DFT results

r²SCAN+rVV10 gives triclinic C8H10ClN3O (space group No. 2) a zz component of the O electric-field-gradient tensor in its principal axis system of -14.5 ×10²¹ V/m², an electric field gradient asymmetry η at the oxygen nucleus of 0.84, a magnitude of the O quadrupole coupling constant of 8.95 MHz, a highest O NQR frequency of 2.43 MHz, a zz component of the Cl electric-field-gradient tensor in its principal axis system of 2.87 ×10²¹ V/m² and an electric field gradient asymmetry η at the chlorine nucleus of 0.96.
DFT-r2SCAN predicts that rhombohedral Pd4Ga3Si (space group No. 146) has a zz component of the Ga electric-field-gradient tensor in its principal axis system of -5.17 ×10²¹ V/m², an electric field gradient asymmetry η at the gallium nucleus of 0.16, a magnitude of the Ga quadrupole coupling constant of 21.4 MHz, a highest Ga NQR frequency of 10.7 MHz, a zz component of the Si electric-field-gradient tensor in its principal axis system of -3.31 ×10²¹ V/m² and an electric field gradient asymmetry η at the silicon nucleus of 0.00.
r²SCAN+rVV10 gives triclinic C14H6Ag2N2O10U (space group No. 2) a zz component of the U electric-field-gradient tensor in its principal axis system of 101 ×10²¹ V/m² and an electric field gradient asymmetry η at the uranium nucleus of 0.13.
r²SCAN+U gives monoclinic CaV2(PO4)2 (space group No. 15) a zz component of the Ca electric-field-gradient tensor in its principal axis system of 1.89 ×10²¹ V/m², an electric field gradient asymmetry η at the calcium nucleus of 0.74, a magnitude of the Ca quadrupole coupling constant of 1.86 MHz and a highest Ca NQR frequency of 0.376 MHz.
r²SCAN+rVV10 predicts that C16H30CrO4P2 (space group P-1) has a zz component of the Cr electric-field-gradient tensor in its principal axis system of 4.25 ×10²¹ V/m², an electric field gradient asymmetry η at the chromium nucleus of 0.06, a magnitude of the Cr quadrupole coupling constant of 15.4 MHz, a highest Cr NQR frequency of 7.71 MHz, a zz component of the P electric-field-gradient tensor in its principal axis system of -7.04 ×10²¹ V/m² and an electric field gradient asymmetry η at the phosphorus nucleus of 0.05.
DFT-r2SCAN predicts that monoclinic FrCaAsO4 (space group No. 11) has a zz component of the As electric-field-gradient tensor in its principal axis system of 3.12 ×10²¹ V/m², an electric field gradient asymmetry η at the arsenic nucleus of 0.62, a magnitude of the As quadrupole coupling constant of 23.5 MHz and a highest As NQR frequency of 12.5 MHz.
DFT-r2SCAN gives gamma-MgH2 (space group Pbcn) a zz component of the Mg electric-field-gradient tensor in its principal axis system of -0.33 ×10²¹ V/m², an electric field gradient asymmetry η at the magnesium nucleus of 0.49, a magnitude of the Mg quadrupole coupling constant of 1.58 MHz, a highest Mg NQR frequency of 0.455 MHz, a zz component of the H electric-field-gradient tensor in its principal axis system of -0.52 ×10²¹ V/m² and an electric field gradient asymmetry η at the hydrogen nucleus of 0.71.
DFT-r2SCAN gives RaSrHfZrO6 (space group P21/m) a zz component of the Hf electric-field-gradient tensor in its principal axis system of -1.00 ×10²¹ V/m², an electric field gradient asymmetry η at the hafnium nucleus of 0.54, a magnitude of the Hf quadrupole coupling constant of 81.7 MHz, a highest Hf NQR frequency of 17.0 MHz, a zz component of the Zr electric-field-gradient tensor in its principal axis system of -0.51 ×10²¹ V/m² and an electric field gradient asymmetry η at the zirconium nucleus of 0.19.
DFT-r2SCAN predicts that hexagonal GdAuSn (space group No. 186) has a zz component of the Gd electric-field-gradient tensor in its principal axis system of 0.19 ×10²¹ V/m², a magnitude of the Gd quadrupole coupling constant of 5.92 MHz, a highest Gd NQR frequency of 2.97 MHz, a zz component of the Sn electric-field-gradient tensor in its principal axis system of 9.20 ×10²¹ V/m² and an electric field gradient asymmetry η at the tin nucleus of 0.01.
r²SCAN+rVV10 gives monoclinic TlOsHCl6 (space group No. 8) a zz component of the Tl electric-field-gradient tensor in its principal axis system of -0.68 ×10²¹ V/m², a zz component of the H electric-field-gradient tensor in its principal axis system of 0.73 ×10²¹ V/m², an electric field gradient asymmetry η at the hydrogen nucleus of 0.22, a magnitude of the H quadrupole coupling constant of 0.050 MHz and a highest H NQR frequency of 0.041 MHz.
r²SCAN+rVV10 predicts that monoclinic Rb2MgZr2Se6 (space group No. 12) has a zz component of the Rb electric-field-gradient tensor in its principal axis system of -5.90 ×10²¹ V/m², an electric field gradient asymmetry η at the rubidium nucleus of 0.05, a magnitude of the Rb quadrupole coupling constant of 19.0 MHz, a highest Rb NQR frequency of 9.52 MHz, a zz component of the Mg electric-field-gradient tensor in its principal axis system of -0.153 ×10²¹ V/m² and an electric field gradient asymmetry η at the magnesium nucleus of 0.32.
DFT-r2SCAN predicts that monoclinic ZnGeN2 (space group No. 14) has a zz component of the Zn electric-field-gradient tensor in its principal axis system of 3.78 ×10²¹ V/m², an electric field gradient asymmetry η at the zinc nucleus of 0.20, a magnitude of the Zn quadrupole coupling constant of 11.2 MHz, a highest Zn NQR frequency of 3.32 MHz, a zz component of the Ge electric-field-gradient tensor in its principal axis system of 5.75 ×10²¹ V/m² and an electric field gradient asymmetry η at the germanium nucleus of 0.34.
r²SCAN+rVV10 gives triclinic C30H37NO6 (space group No. 1) a zz component of the N electric-field-gradient tensor in its principal axis system of -11.2 ×10²¹ V/m², an electric field gradient asymmetry η at the nitrogen nucleus of 0.18, a magnitude of the N quadrupole coupling constant of 5.55 MHz and a highest N NQR frequency of 4.41 MHz.
r²SCAN+rVV10 gives monoclinic KAg2AsSe3S (space group No. 8) a zz component of the As electric-field-gradient tensor in its principal axis system of 1.66 ×10²¹ V/m², an electric field gradient asymmetry η at the arsenic nucleus of 0.56, a magnitude of the As quadrupole coupling constant of 12.5 MHz, a highest As NQR frequency of 6.56 MHz, a zz component of the S electric-field-gradient tensor in its principal axis system of 19.1 ×10²¹ V/m² and an electric field gradient asymmetry η at the sulfur nucleus of 0.51.
DFT-r2SCAN gives rhombohedral Mg2MnTi3S8 (space group No. 166) a zz component of the Mg electric-field-gradient tensor in its principal axis system of 0.00 ×10²¹ V/m², a zz component of the Mn electric-field-gradient tensor in its principal axis system of -1.32 ×10²¹ V/m², an electric field gradient asymmetry η at the manganese nucleus of 0.00, a magnitude of the Mn quadrupole coupling constant of 10.6 MHz, a highest Mn NQR frequency of 3.17 MHz and a zz component of the Ti electric-field-gradient tensor in its principal axis system of -1.78 ×10²¹ V/m².
DFT-r2SCAN predicts that orthorhombic ordered Hf0.5Ti0.5Mo7 (space group No. 65) has a zz component of the Ti electric-field-gradient tensor in its principal axis system of 0.38 ×10²¹ V/m², an electric field gradient asymmetry η at the titanium nucleus of 0.20, a magnitude of the Ti quadrupole coupling constant of 2.27 MHz and a highest Ti NQR frequency of 0.484 MHz.